Within r2SCAN, Am2CN2Cl2 [C2/m, monoclinic] is found to have a width of the fully spin-polarized energy window below the VBM of 3.80 eV and a conduction band edge splitting ΔEc between spin channels of 0.42 eV.
LiCrV(PO4)2(OH)2 [P1] was studied in r²SCAN+U, where its width of the fully spin-polarized energy window below the VBM equals 1.00 eV and its conduction band edge splitting ΔEc between spin channels equals 0.84 eV.